First-principles data

r²SCAN gives GaAlAsSb (#156) a volume of the conventional unit cell of 103.3 Å³ and a number of atoms in the cell of 4.
r²SCAN predicts that SmAgUO5 (P212121) has a volume of the conventional unit cell of 455.7 Å³ and a number of atoms in the cell of 32.
HSE predicts that SrCaIr₄Ge₄ (#65) has a volume of the conventional unit cell of 366.8 Å³ and a number of atoms in the cell of 20.
PET-OMAD-S (machine-learned potential) predicts that AlBN₂ (#31) has a volume of the conventional unit cell of 64.05 Å³ and a number of formula units Z of 2.
r2SCAN+rVV10 gives K₂TbYSe₄ (#10) a volume of the conventional unit cell of 228.8 Å³ and a number of atoms in the cell of 8.
r²SCAN gives Lu₂Hf₄Ga₃N₃ (#63) a volume of the conventional unit cell of 770.9 Å³ and a number of atoms in the cell of 48.
r²SCAN predicts that Sc₂ZrAl (#119) has a volume of the conventional unit cell of 172.4 Å³ and a number of atoms in the cell of 8.
r²SCAN gives Nb2V4Mo3 (C2/m) a volume of the conventional unit cell of 272.2 Å³ and a number of atoms in the cell of 18.
MACE-MPA-0 (machine-learned potential) gives RuGa2Al6 (P-62m) a volume of the conventional unit cell of 143.5 Å³ and a number of atoms in the cell of 9.
r²SCAN predicts that ZrTaN₃ (#161) has a volume of the conventional unit cell (hexagonal axes, Z = 6) of 363.6 Å³ and a volume per atom of 12.12 Å³.
MACE-MPA-0 (machine-learned potential) predicts that Sr4Sn3Si (Pmm2) has a volume of the conventional unit cell of 265.1 Å³ and a number of atoms in the cell of 8.
HSE gives pyrite-type PtP2 (Pa-3) a volume of the conventional unit cell of 184.7 Å³ and a number of formula units Z of 4.
SevenNet-0 (machine-learned potential) predicts that MgSeF (C2/m) has a volume of the conventional unit cell of 236.2 Å³ and a number of formula units Z of 4.
DFT-LDA gives InGeS (#166) a volume of the conventional unit cell (hexagonal axes, 18 atoms) of 440.5 Å³.
r²SCAN gives NH₄NiBr₃ (#140) a volume of the conventional unit cell (Z = 4) of 538.6 Å³.
WC predicts that RhAl (#67) has a volume of the conventional unit cell of 221.9 Å³ and a number of atoms in the cell of 16.
MACE-MPA-0 (machine-learned potential) gives Sn₂Zn₃SSe₄ (#8) a volume of the conventional unit cell of 471.9 Å³ and a number of formula units Z of 2.
PET-OMat-S (machine-learned potential) gives Si₃Ge₂C₃ (#35) a volume of the conventional unit cell of 216.8 Å³ and a number of atoms in the cell of 16.
MACE-MPA-0 (machine-learned potential) gives Sb2AsS2 (C2/m) (remark: doubtful: it relaxed to a cell whose proportions differ from the given one's by over 8%) a volume of the conventional unit cell of 534.0 Å³ and a number of formula units Z of 4.
PET-OMAD-S (machine-learned potential) predicts that ordered V₃Si₀.₅Ge₀.₅ (#187) has a volume of the conventional unit cell of 103.4 Å³, a number of atoms in the cell of 8 and a volume per atom of 12.93 Å³.
r²SCAN gives NiPd₅Hg₄ (#123) a volume of the conventional unit cell (Z = 1) of 165.8 Å³.
GGA-PBE gives Fe5Co2Pt3 (P4/mmm) a volume of the conventional unit cell (10 atoms) of 130.4 Å³.
GGA-PBEsol gives TaTi₂VSi₄ (#25) a volume of the conventional unit cell (8 atoms) of 113.8 Å³.
r²SCAN gives Pb₂HfRuO₆ (#123) a volume of the conventional unit cell of 132.8 Å³ and a number of atoms in the cell of 10.